Formula	Symmetry	Functional	Result
Pt₅Sr₂Ge₃	Ibam, no. 72	r2SCAN	states at Fermi level with spin-orbit coupling 0.40 per eV per atom
CsRbAu2	I41/acd	r2SCAN	volume 36 Å³ per atom